Calculated properties

When a sheet of ordered SnSe0.75Te0.25 is calculated with r2SCAN, the orientationally averaged effective hole mass (harmonic average) is 0.222 m₀.

When C6H15Cl3CuN2O (Pna21) (at 1 GPa) is calculated with CHGNet 0.3.0+D3(BJ) (machine-learned potential) (remark: without LO-TO splitting), the highest-frequency Γ mode without LO–TO splitting is 3253 cm^-1.

We ran r²SCAN+rVV10 on BeIn2Se4 (I-42m) (at 300 K) and found that its phonon thermal conductivity in the a direction inside one 100 nm grain is 3.1 W/m-K, its phonon thermal conductivity in the b direction inside one 100 nm grain is 3.1 W/m-K and its single-grain lattice thermal conductivity κl (c axis, 100 nm grain) is 3.8 W/m-K.

When electrons in ordered Mg0.5Hg0.5Se (R3m) is calculated with HSE06 + spin-orbit coupling, the Seebeck coefficient S at T = 900 K and doping concentration 1e+18 cm⁻³ is -353 μV K⁻¹ and the Seebeck coefficient S at T = 900 K and doping concentration 1e+19 cm⁻³ is -173 μV K⁻¹.

We ran r²SCAN with HSE06's shift on melt-quenched amorphous hafnium lanthanum oxynitride (La/(Hf+La) = 0.41, N/(N+O) = 0.21) (remark: a learned potential made the glass) and found that its calculated Tauc band gap is 3.92 eV and its refractive index at a wavelength of 633 nm is 2.208.

When Ca2BN2F (Pnma) is calculated with r2SCAN, the root-mean-square displacement of Ca along one axis at 298 K is 0.089 Å, the root-mean-square displacement of B along one axis at 298 K is 0.085 Å, the root-mean-square displacement of N along one axis at 298 K is 0.098 Å and the root-mean-square displacement of F along one axis at 298 K is 0.101 Å.

We ran r2SCAN on YPd2Au5 (Pbam) and found that its zz component of the Y electric-field-gradient tensor in its principal axis system is -3.43 ×10²¹ V/m², its quadrupole asymmetry parameter for yttrium is 0.83, its zz component of the Pd electric-field-gradient tensor in its principal axis system is -3.09 ×10²¹ V/m², its quadrupole asymmetry parameter for palladium is 0.07, its Pd quadrupolar coupling constant CQ (absolute value) is 49.3 MHz and its Pd NQR frequency ν_NQR (highest line) is 14.8 MHz.

We ran r²SCAN+U+rVV10 on Cs2MgNiBr6 (R-3m) and found that its formation energy relative to the convex hull is 27 meV/atom and its calculated density is 4.57 g/cm^3.

When LaPdScSe3 (P21/m) is calculated with r2SCAN, the absorption cross section per particle volume (C_abs/V) for a small sphere immersed in water, 400 to 700 nm is 8.3 μm²/μm³ and the absorption cross section per particle volume (C_abs/V) for a small sphere immersed in water, 700 to 1350 nm is 1.4 μm²/μm³.

We ran r²SCAN+rVV10 with HSE06 band edges on Si2CN4(100) [Aea2]/GaSb(110) [F-43m] and found that its band offset VBM(film) − VBM(substrate) is -2.26 eV and its band offset CBM(film) − CBM(substrate) is 2.89 eV.

We ran r²SCAN + spin-orbit coupling on Ba2Cu2TeSF2 (P4mm) and found that its σ/τ (undoped, 900 K) is 0.00084 ×10¹⁸ per Ω m s.

When NbNi2Zn (Pmmn) is calculated with r2SCAN, the μ_0M_s is 0.17 T and the Fermi-level spin polarization is -9 %.

When Sr2BiTe (Cmcm) is calculated with r²SCAN+rVV10, the Sr 4d PDOS at EF (states/eV/Sr atom) is 0.25, the Bi 6s PDOS at EF (states/eV/Bi atom) is 0.051, the Bi 6p PDOS at EF (states/eV/Bi atom) is 1.13, the Te 5s PDOS at EF (states/eV/Te atom) is 0.005 and the Te 5p PDOS at EF (states/eV/Te atom) is 0.058.

We ran r2SCAN on BaPdIn3 (I4mm) and found that its resistivity × MFP, worst axis is 20.8 ×10⁻¹⁶ Ω m².

When WO3(001) [P4/nmm]/Y2Ti2O7(100) [Fd-3m] is calculated with r²SCAN+rVV10 with HSE06 band edges, the band offset VBM(film) − VBM(substrate) is -1.19 eV and the band offset CBM(film) − CBM(substrate) is -4.02 eV.

We ran r2SCAN on ZnGaAlSe4 (I-4) and found that its highest polar LO phonon frequency is 382 cm^-1.

We ran r²SCAN+rVV10 on melt-quenched amorphous Ge0.35Sb0.35Se0.3 (remark: a learned potential made the glass) and found that its harmonic lattice specific heat CV at 500 K is 0.268 J/(g K) and its harmonic lattice specific heat CV at 600 K is 0.269 J/(g K).

When Na2Ag2ThTe4 (C2/m) is calculated with r²SCAN+rVV10, the zz component of the Th electric-field-gradient tensor in its principal axis system is 13.5 ×10²¹ V/m², the quadrupole asymmetry parameter for thorium is 0.59, the Th quadrupolar coupling constant CQ (absolute value) is 1019 MHz and the Th NQR frequency ν_NQR (highest line) is 288 MHz.

When NaPtO3 (R-3) is calculated with HSE06, the calculated band gap in one spin channel is 3.77 eV.

We ran r²SCAN+rVV10 on La4AsSe3 (Cmmm) and found that its average net Bader charge per La atom is 1.58 e, its average net Bader charge per As atom is -1.83 e and its average net Bader charge per Se atom is -1.49 e.

When K5EuTaP4 (Cc) is calculated with r²SCAN+rVV10, the μ_0M_s is 0.25 T.

When Sr4NiTaO8 (Cmmm) is calculated with r²SCAN+U, the Ni–O nearest-neighbor distance is 1.95 Å, the Ta–O nearest-neighbor distance is 1.95 Å and the Sr–O nearest-neighbor distance is 2.44 Å.

When Am5As2O10Cl (C2/m) is calculated with r2SCAN, the average volume per atom is 15.6 Å³/atom.

When Li2TiN2 (P-3m1) is calculated with PBEsol, the wavenumber of the lowest-lying optical phonon at the Brillouin zone centre (negative if imaginary) is 143.4 cm^-1, the relative permittivity εr (electronic contribution, averaged over directions) is 10.14 and the n_avg (long-wavelength limit, mean over directions) is 3.185.

When a neutral Cu vacancy in Ag7Cu (Cmmm) (32-atom cell, Ag-rich) is calculated with PET-OMAD-S (machine-learned potential), the defect formation energy is 0.99 eV.

When Ca4Al3CrSiBO14 (P1) is calculated with r²SCAN+U, the B/G ratio is 2.10, the longitudinal speed of sound is 7.51 km/s, the shear wave velocity is 4.06 km/s, the average speed of sound is 4.53 km/s, the Debye characteristic temperature is 587 K and the minimal lattice thermal conductivity (k_min) is 1.7 W/m-K.

We ran r2SCAN on MnB4 (Pnnm) and found that its average on-site force constant of Mn is 403 N/m and its average on-site force constant of B is 281 N/m.

When Ti6O (P-31c) is calculated with r2SCAN, the high-frequency edge of the phonon DOS is 511 cm^-1, the ⟨ωph⟩ is 257 cm^-1, the Debye temperature from the first moment of the phonon density of states is 494 K, the largest frequency gap in the phonon band structure is 126 cm^-1, the zero-point energy is 47.9 meV/atom and the isochoric specific heat capacity (298 K) is 0.500 J/(g K).

When SrPt2Au3 (P6/mmm) is calculated with r2SCAN, the Pt–Au nearest-neighbor distance is 2.76 Å and the Sr–Pt nearest-neighbor distance is 3.23 Å.

When BiAlPAs (R3m) is calculated with r2SCAN, the wavenumber of the lowest-lying optical phonon at the Brillouin zone centre (negative if imaginary) is -29.51 cm^-1.

We ran r2SCAN on La2Ni3RuGe4 (P-4m2) and found that its absorption cross section per particle volume (C_abs/V) for a small sphere immersed in water, 400 to 700 nm is 18 μm²/μm³ and its absorption cross section per particle volume (C_abs/V) for a small sphere immersed in water, 700 to 1350 nm is 6.1 μm²/μm³.

We ran r²SCAN+rVV10 on ordered Hg0.5Cd0.5Se (P3m1) and found that its bulk modulus B is 53 GPa.